Simulation summary

ZrNbP (Pnma)
functional: DFT (r2SCAN)
flat-surface solar absorptance: 44 %
plasmonic quality factor −ε1/ε2 at 450 nm: 0.02
reflectivity R(λ = 450 nm): 51 %
ΔR between polarizations at 450 nm: 2 points

AuGaAl (F-43m)
functional: DFT (r2SCAN)
flat-surface solar absorptance: 30 %
plasmonic quality factor −ε1/ε2 at 633 nm: 0.72
reflectivity R(λ = 633 nm): 55 %
daylight transmittance at a film thickness of 10 nm: 49 %
ΔR between polarizations at 633 nm: 0 points

PdLiSb (F-43m)
functional: DFT (r2SCAN)
flat-surface solar absorptance: 19 %
plasmonic quality factor −ε1/ε2 at 633 nm: 5.42
reflectivity R(λ = 633 nm): 91 %
daylight transmittance at a film thickness of 10 nm: 69 %
ΔR between polarizations at 633 nm: 0 points
second-largest principal plasma energy ħω_p as a fraction of the largest: 1